Calculated properties

Q: What does r²SCAN+D4 give for CaF2 in Fm-3m?
A: The conventional cell volume (Z = 4) is 160.0 Å³.

Q: What does PBEsol give for RhCu2 in #12?
A: The volume of the conventional unit cell (Z = 4) is 146.4 Å³.

Task: estimate the r2SCAN result for LaCe2AcN4 in #10.
Answer: volume of the unit cell 143.0 Å³, number of atoms in the cell 8 and volume per atom 17.88 Å³

Task: estimate the PBE result for Li2AlBS4 in #4.
Answer: volume of the conventional unit cell (16 atoms) 281.3 Å³ and volume per atom 17.58 Å³

Task: estimate the PBEsol result for Ta2P2TeSe in #5 (remark: doubtful: it relaxed to a cell whose proportions differ from the given one's by over 8%).
Answer: volume of the unit cell 217.1 Å³ and number of formula units Z 2

Task: estimate the PET-OMat-S (machine-learned potential) result for wurtzite BP.
Answer: conventional cell volume 47.08 Å³ and number of formula units Z 2

Task: estimate the r²SCAN+D3(BJ) result for S in C2221.
Answer: unit-cell volume 198.1 Å³ and number of atoms in the cell 8

Q: What does vdW-DF2 give for MgScBi in #129?
A: The volume of the unit cell is 167.2 Å³ and the number of atoms in the cell is 6.